First-principles data

Calculations on Cr3Mn4 in I4/mmm with DFT-LDA yield a density of electronic states g(E) within roughly 0.2 eV on either side of the Fermi level of 1.364 states/eV per atom.
Calculations on CdNi8 in #139 with HSE06 hybrid DFT yield a density of electronic states g(E) within roughly 0.2 eV on either side of the Fermi level of 0.261 states/eV per atom, a spin polarisation near the Fermi level of -11.91 % and a largest local magnetic moment (spin contribution) of 0.810 μB.
With HISS, we obtain for HgZr2N in #63 a density of electronic states g(E) within roughly 0.2 eV on either side of the Fermi level of 0.344 states/eV per atom.
Calculations on AuAg in #129 with HSE06 hybrid DFT yield a density of electronic states g(E) within roughly 0.2 eV on either side of the Fermi level of 0.249 states/eV per atom.
Calculations on Zr2PdMn3Al2 in P3m1 (spins ferromagnetic) with HSE06 hybrid DFT yield a density of electronic states g(E) within roughly 0.2 eV on either side of the Fermi level of 0.353 states/eV per atom, a spin polarisation near the Fermi level of 1.14 % and a largest local magnetic moment (spin contribution) of 4.333 μB.
Calculations on Ga2Ag2LaSr in #164 (+1.2% uniaxial strain along [11-20]) with HSE06 hybrid DFT yield a density of electronic states g(E) within roughly 0.2 eV on either side of the Fermi level of 0.663 states/eV per atom, an energy difference ΔE with respect to the unstrained lattice of 0.687 meV/atom and a uniaxial stress σ (positive in tension) of 0.835 GPa.
Calculations on CoTiGeSi(100) in #31 (3.8 Å film) with GGA-PBEsol yield a density of electronic states g(E) within roughly 0.2 eV on either side of the Fermi level of 1.142 states/eV per atom.
Calculations on FeLa3Sb in #99 with r2SCAN-L yield a density of electronic states g(E) within roughly 0.2 eV on either side of the Fermi level of 0.825 states/eV per atom.
With r2SCAN meta-GGA, we obtain for RuNb5 in #123 a density of electronic states g(E) within roughly 0.2 eV on either side of the Fermi level of 0.732 states/eV per atom.
With GGA-PBEsol, we obtain for orthorhombic nickel monogermanide in #62 (+0.75% shear strain between [010] and [100]) a density of electronic states g(E) within roughly 0.2 eV on either side of the Fermi level of 0.300 states/eV per atom, an energy difference ΔE with respect to the unstrained lattice of 0.279 meV/atom and a τ_shear of 0.897 GPa.
Calculations on NiScMg(001) in #63 (7.5 Å film) with mBEEF yield a density of electronic states g(E) within roughly 0.2 eV on either side of the Fermi level of 0.871 states/eV per atom.
Calculations on Cu4Pt3 in #160 with r2SCAN meta-GGA yield a density of electronic states g(E) within roughly 0.2 eV on either side of the Fermi level of 0.462 states/eV per atom.
With vdW-DF, we obtain for PtNbS3Se in #156 a density of electronic states g(E) within roughly 0.2 eV on either side of the Fermi level of 0.407 states/eV per atom.
With AM05, we obtain for PdTe2 in P-3m1 (+2.25% shear strain between [0001] and [1-100]) a density of electronic states g(E) within roughly 0.2 eV on either side of the Fermi level of 0.501 states/eV per atom, a ⟨v_F⟩ of 6.334 10⁵ m/s, an energy difference ΔE with respect to the unstrained lattice of 0.669 meV/atom and a τ_shear of 0.507 GPa.
Calculations on AlHf2C in #166 with r2SCAN+rVV10 yield a density of electronic states g(E) within roughly 0.2 eV on either side of the Fermi level of 0.249 states/eV per atom and a ⟨v_F⟩ of 6.421 10⁵ m/s.
With HSE06 hybrid DFT, we obtain for Pt2LaGe(100) in #62 (11.4 Å film) a density of electronic states g(E) within roughly 0.2 eV on either side of the Fermi level of 0.455 states/eV per atom.
Calculations on a film with its surfaces parallel to the (10-10) planes of GaZn2Y (about 7 Å thick (on the ordered crystal's own axes)) with GGA-PBEsol (remark: doubtful) yield a density of electronic states g(E) within roughly 0.2 eV on either side of the Fermi level of 0.500 states/eV per atom.
With r2SCAN meta-GGA, we obtain for NiMnFe2 in #225 (on the lattice of Fe2MnPt) a density of electronic states g(E) within roughly 0.2 eV on either side of the Fermi level of 0.955 states/eV per atom, a ⟨v_F⟩ of 3.067 10⁵ m/s, a spin polarisation near the Fermi level of -67.88 % and a largest local magnetic moment (spin contribution) of 3.625 μB.
Calculations on Mo7Ti in #123 with SCAN+rVV10 yield a density of electronic states g(E) within roughly 0.2 eV on either side of the Fermi level of 0.478 states/eV per atom.
With SCAN, we obtain for NbHfC in #160 a density of electronic states g(E) within roughly 0.2 eV on either side of the Fermi level of 0.620 states/eV per atom and a ⟨v_F⟩ of 4.081 10⁵ m/s.
With optPBE-vdW, we obtain for InFe2Y2 in #65 (+1.6% biaxial strain in the (010) plane) a density of electronic states g(E) within roughly 0.2 eV on either side of the Fermi level of 0.969 states/eV per atom, an energy difference ΔE with respect to the unstrained lattice of 4.338 meV/atom and a mean biaxial stress (tension positive) of 2.106 GPa.
Calculations on Ru2GeSb in #26 with TPSS yield a density of electronic states g(E) within roughly 0.2 eV on either side of the Fermi level of 0.362 states/eV per atom.
Calculations on CV2 in P-3m1 (+3% uniaxial strain along [0001], other dimensions held) with HSE06 hybrid DFT yield a density of electronic states g(E) within roughly 0.2 eV on either side of the Fermi level of 0.278 states/eV per atom, a ⟨v_F⟩ of 2.574 10⁵ m/s, an energy difference ΔE with respect to the unstrained lattice of 14.23 meV/atom and a uniaxial stress σ (positive in tension) of 13.24 GPa.
With PBEsol+SOC, we obtain for PtFeSi in #194 (on the lattice of FeNiSi) a density of electronic states g(E) within roughly 0.2 eV on either side of the Fermi level of 0.888 states/eV per atom, a largest local magnetic moment (spin contribution) of 0.173 μB and a highest atom-resolved orbital moment m_L in absolute value of 0.015 μB.